Computed values

| Compound | Space group | Theory | Result |
|---|---|---|---|
| cubic RbNiF3 | Pm-3m | r2SCAN+U | dE_g/dP 10.4 meV/GPa; computed change in band gap per unit volumetric strain -0.89 eV; computed rate of change of the minimum vertical gap with the natural logarithm of volume -1.33 eV; d ln M/d ln V 0.05; bulk modulus under hydrostatic loading 84.7 GPa |
| tetragonal RbCaBr2Cl | P4/mbm, No. 127 | r2SCAN+rVV10 | dE_g/dP 121 meV/GPa; computed change in band gap per unit volumetric strain -2.99 eV; computed rate of change of the minimum vertical gap with the natural logarithm of volume -2.16 eV; bulk modulus under hydrostatic loading 24.8 GPa |